First-principles data

r2SCAN+rVV10 predicts that the Sn(100)/CeO<sub>2</sub>(111) (fluorite type) interface has an equilibrium interfacial distance d<sub>0</sub> of 2.32 Å. r2SCAN gives Zr5Ge2Bi2 (Cmce) a compression modulus of 105 GPa. r2SCAN gives orthorhombic O1 Sn1 (P2<sub>1</sub>2<sub>1</sub>2<sub>1</sub>) a density of 5.69 g cm⁻³, an E<sub>hull</sub> (compound itself excluded from the hull) of 111 meV per atom and an atomisation energy per atom of 4.34 eV atom⁻¹. As measured, O1 Sn1 (P4/nmm) has a cohesive energy of 837.1 kJ/mol, or 4.338 eV per atom (standard enthalpy of atomisation at 298 K). As measured, O1 Sn1 (cubic or tetragonal) has a density of 6.446 g/cm³. r2SCAN predicts that monoclinic Li2 O4 Rb2 Th1 (C2/m) has a ΔE<sub>hull</sub> of 17 meV per atom, an atomisation energy per atom of 4.91 eV atom⁻¹, a density of 5.50 g cm⁻³ and a spin-orbit-corrected formation energy per atom of -2.477 eV atom⁻¹. r2SCAN+rVV10 predicts that a film of trigonal Tm<sub>2</sub>O<sub>2</sub>S(0001) on hexagonal MoTe<sub>2</sub>(0001) has a work of separation per unit area of 0.468 J/m², a shortest nearest-neighbour distance across the interface of 3.55 Å and an interface dipole of 0.247 eV. r2SCAN+rVV10 with dielectric-dependent hybrid r2SCAN band edges gives I-42d ZnSnP2(100) on F-43m GaAs(100), fit 2 (remark: not checked against measurements) a valence band offset of the film with respect to the substrate of -0.28 eV and a conduction band offset of the film with respect to the substrate of 0.15 eV. In the lab, the interface of GaAs with ZnSnP2 shows a valence band offset of 0.13 eV (GaAs's edge is the higher, staggered gaps) and a conduction band offset of 0.03 eV (in size, staggered gaps). r2SCAN predicts that trigonal Hf1 O6 Sn2 (P-31m) has a lowest optical-branch frequency at the BZ center (negative for an imaginary mode) of 104.8 cm^-1, an average high-frequency dielectric constant of 4.209 and a directionally averaged long-wavelength refractive index of 2.052. r2SCAN + SOC gives CB electrons in trigonal Ba1 Bi2 Sr2 (P-3m1) (remark: The undoped crystal's own electrons and holes change the coefficient by 10 μV/K or more up to 10¹⁸ per cm³ at 900 K, and the second set's often at heavier doping and lower temperature too. Those values hang on the gap, and on giving electrons and holes the same relaxation time. r2SCAN usually makes a gap too narrow. HSE06 gives these bands a gap of 1.01 eV) a thermopower S with 1e+18 carriers/cm³ at 300 K of -537 uV/K, a thermopower S with 1e+19 carriers/cm³ at 300 K of -340 uV/K, a thermopower S with 1e+20 carriers/cm³ at 300 K of -160 uV/K and a thermopower S with 1e+21 carriers/cm³ at 300 K of -56 uV/K. r2SCAN with independent particles and HSE06's gap, at long wavelengths gives Zn(N3)2 (C2) a zero-frequency birefringence at the independent-particle level of 0.641 and an independent-particle refractive index in the long-wavelength limit of 1.86. HSE06 gives rhombohedral In2 Ir1 Mg1 O6 (R3) a highest Ir on-site moment magnitude within atom-centered spheres of 0.53 μB. r2SCAN predicts that tetragonal Au1 Cu2 Sc3 (P4/mmm) has a second-order elastic constant C<sub>11</sub> of 146 GPa, a second-order elastic constant C<sub>12</sub> of 77.4 GPa, a second-order elastic constant C<sub>13</sub> of 81.5 GPa, a second-order elastic constant C<sub>33</sub> of 145 GPa, a second-order elastic constant C<sub>44</sub> of 54.0 GPa and a second-order elastic constant C<sub>66</sub> of 54.2 GPa. HSE06 gives a slab cut parallel to the (10-10) plane of Be3 N2 (~7 Å thick, outermost Be replaced by Mn) (remark: doubtful: the result may owe much to the strain of another method's geometry) a calculated band gap E<sub>g</sub> of 1.14 eV. r2SCAN gives trigonal Hf2 Mg1 N4 Ti1 (P-3m1) a cell volume per atom of 10.7 Å^3/atom. r2SCAN+U predicts that Bi5V3O15 (P1) has a compression modulus of 54 GPa. r2SCAN predicts that tetragonal Au5 Sn1 Zn1 (P4/mmm) has a lightness in the CIE L*a*b* color space of 91, an a* of -2, a CIELAB b* of 8 and a colour coordinate C* (CIELAB) of 8. PBEsol gives orthorhombic ordered Mg<sub>0.25</sub>Cd<sub>0.75</sub>Se<sub>0.75</sub>Te<sub>0.25</sub> (Amm2) a m<sub>e</sub>* of 0.08 m₀. PBEsol+DMFT predicts that a neutral Ge antisite on the Au site (4-fold site) in tetragonal Au3 Ge4 La2 Mn1 (P-4m2) (30 atoms/cell) has a long-time d-shell moment in the paramagnet (maximum over sites) of 3.554 μB and a largest equal-time local magnetic moment of any d shell of 3.693 μB. HSE06 gives Cs3PdF6 (P4/mnc) a calculated direct band gap of 2.95 eV. r2SCAN predicts that tetragonal Ru2 V2 Y1 (I4/mmm) has a real part of the dielectric function at 633 nm of 8.0 and an imaginary part of the dielectric constant at a wavelength of 633 nm of 19. r2SCAN + SOC gives tetragonal Ge1 S1 (P4/nmm) (remark: The undoped crystal's own electrons and holes change the coefficient by 10 μV/K or more up to 10¹⁸ per cm³ at 900 K, and the second set's often at heavier doping and lower temperature too. Those values hang on the gap, and on giving electrons and holes the same relaxation time. r2SCAN usually makes a gap too narrow. HSE06 gives these bands a gap of 1.13 eV) a thermopower of the undoped material at 600 K assuming DOS-proportional scattering of 540 uV/K and a thermopower of the undoped material at 900 K assuming DOS-proportional scattering of 372 uV/K. r2SCAN gives tetragonal Ga1 Mg6 Zn1 (I4/mmm) a ρλ along the worst axis of 10.1 ×10⁻¹⁶ Ω m². LDA (VWN) gives orthorhombic Au1 Cu1 Sc1 (Cmcm) a DOS near E<sub>F</sub> (about ±0.2 eV) of 0.533 states/eV per atom. r2SCAN gives MgMn4P2 (Cmmm) a Bader volume averaged over Mg sites of 6.8 Å^3, a Bader volume averaged over Mn sites of 13.5 Å^3 and a Bader volume averaged over P sites of 21.8 Å^3. r2SCAN gives monoclinic Ir5 Nb6 Ru1 (C2/m) a ρλ along the worst axis of 7.17 ×10⁻¹⁶ Ω m². r2SCAN+rVV10 gives monoclinic Al1 Ga1 Te3 (Cc) a m<sub>e</sub>* of 0.25 m₀. r2SCAN predicts that La2AgAl5 (Cmcm) has an unscreened plasma frequency of 2.64 eV, a root-mean-square Fermi velocity of 3.33 ×10⁵ m/s, a ρλ of 25.5 ×10⁻¹⁶ Ω m², a ħω_p,min of 1.73 eV, an ω<sub>p</sub>,max of 3.08 eV and an electrical resistivity times electron mean free path (ρ·λ) for transport along the best axis of 18.5 ×10⁻¹⁶ Ω m². G0W0@PBE gives orthorhombic Ca<sub>2</sub>Ge (r²SCAN-relaxed geometry) a calculated band gap E<sub>g</sub> of 0.85 eV. r2SCAN gives monoclinic Bi2 O12 S3 (P2<sub>1</sub>/c) a b-axis hole mass m<sub>h</sub>,b of 3.2 m₀, a m<sub>h</sub>* (15° from a*) of 4.5 m₀ and a hole mass 15° off the c-axis of 14 m₀. r2SCAN+U+rVV10 predicts that Cs3V2Cl9 (P63/mmc) has a magnetic moment per atom of 0.00 μB/atom. r2SCAN+rVV10 predicts that trigonal Ge1 I6 Mg2 (P-31m) (absolute temperature 300 K) has a median phonon group velocity (heat-carrying modes, minimum-κ direction) of 1.1 km s⁻¹ and a median lifetime of heat-carrying phonons along the direction of lowest thermal conductivity of 26 ps. r2SCAN+rVV10 predicts that Ge substituting for In in tetragonal Ca2 Cu3 Ga4 In1 (P-4m2) (sublattice concentration 1/4) has a substitution energy E<sub>sub</sub> of -0.12 eV. r2SCAN+U gives perovskite DyCrO<sub>3</sub> a density of 7.99 g cm⁻³ and an E<sub>hull</sub> (compound itself excluded from the hull) of -68 meV per atom. In experiments on DyCrO3 (Pnma), the density is 7850 kg/m³.